Calculations on ScMo5 (Cmmm) with PET-MAD-S 1.6 (machine-learned potential) yield a volume of the conventional unit cell (Z = 2) of 195.0 Å³. With MACE-MPA-0 (machine-learned potential), we obtain for Ti5MnIr6 (P2/m) (remark: not the ground state) a volume of the conventional unit cell (Z = 1) of 177.5 Å³. With rev-vdW-DF2, we obtain for AlB3N2As2 (Pmm2) a volume of the conventional unit cell (8 atoms) of 109.1 Å³. With PBEsol, we obtain for KYLuF7 (Amm2) a volume of the conventional unit cell of 328.1 Å³, a number of atoms in the cell of 20 and a volume per atom of 16.41 Å³. With HSE06, we obtain for HfIr2Zn (P4/mmm) a volume of the conventional unit cell of 61.26 Å³ and a number of atoms in the cell of 4. With r2SCAN, we obtain for LaRuOsB2 (F222) a volume of the conventional unit cell of 610.8 Å³ and a number of atoms in the cell of 40. With PBEsol, we obtain for TiAgZnCd (P4mm) a volume of the conventional unit cell (4 atoms) of 65.94 Å³. Calculations on Na2AuBi (Cmcm) with BEEF-vdW yield a volume of the conventional unit cell (16 atoms) of 449.6 Å³. Calculations on LuNi2Si2 (I4/mmm) with PBEsol yield a volume of the conventional unit cell of 140.8 Å³ and a number of formula units Z of 2. Calculations on Hf2GaO (P63/mmc) with HSE06 yield a volume of the conventional unit cell of 122.4 Å³ and a number of formula units Z of 2. Calculations on SnGeF6 (Fm-3m) with r2SCAN0 yield a volume of the conventional unit cell (32 atoms) of 583.7 Å³ and a volume per atom of 18.24 Å³. With r2SCAN, we obtain for LaLuO3 (P3m1) a volume of the conventional unit cell (Z = 3) of 218.6 Å³. With r2SCAN, we obtain for NaHg4F5 (I4/mmm) a volume of the conventional unit cell (20 atoms) of 338.8 Å³. With BEEF-vdW, we obtain for orthorhombic Ag2SO4 (Fddd) a volume of the conventional unit cell (56 atoms) of 837.2 Å³ and a volume per atom of 14.95 Å³. With MACE-MPA-0 (machine-learned potential), we obtain for Ag2CuIn (P4/mmm) a volume of the conventional unit cell (4 atoms) of 69.98 Å³. With r2SCAN, we obtain for SrCoRuO5 (P21/c) a volume of the conventional unit cell (Z = 4) of 389.8 Å³. With r2SCAN+rVV10, we obtain for NiBi4 (P4/nbm) a volume of the conventional unit cell (Z = 2) of 267.7 Å³ and a volume per atom of 26.77 Å³. Calculations on La2Te5 (Cmcm) with r2SCAN+rVV10 yield a volume of the conventional unit cell (Z = 4) of 899.1 Å³. With r2SCAN+rVV10, we obtain for CsHfF5 (P4/m) a volume of the conventional unit cell of 141.5 Å³, a number of atoms in the cell of 7 and a volume per atom of 20.22 Å³. With r2SCAN, we obtain for Zr3MoN4 (Cmmm) a volume of the conventional unit cell (16 atoms) of 184.9 Å³. With r2SCAN+rVV10, we obtain for In3AsSe3 (R3m) a volume of the conventional unit cell (hexagonal axes, Z = 3) of 579.0 Å³ and a volume per atom of 27.57 Å³. Calculations on CuAl (Pm-3m) with LAK yield a volume of the conventional unit cell of 26.59 Å³ and a number of formula units Z of 1. Calculations on Cu2TeS (P-4m2) with HSE06 yield a volume of the conventional unit cell of 83.60 Å³, a number of atoms in the cell of 4 and a volume per atom of 20.90 Å³. With r2SCAN+rVV10, we obtain for KGeIF2 (P21/m) a volume of the conventional unit cell (10 atoms) of 260.0 Å³.